Computed values

K4HfSe4 (P-43m) was studied in HSE06, where its total magnetic moment equals 0.00 μB/formula unit.